DFT results

| formula | symmetry | case | functional | surface EA [eV] |
|---|---|---|---|---|
| hexagonal CaZnPH (11-20) | P6_3mc | 4.0 Å thick | hybrid DFT (HSE06) | 2.14 |
| monoclinic Sr8PtSi2O14 (20-1) | C2 | O termination above SiO, from the bulk band edges | DFT (r2SCAN) | 2.29 |
| Pb4SnSSe4 | C2/m | (010) surface, 8.5 Å film | vdW-DF3-opt1 | 3.76 |
| monoclinic potassium heptafluoroprotactinate(V) | C2/c | (10-1)-oriented surface, F termination above K, from the bulk band edges | DFT (r2SCAN) | 3.71 |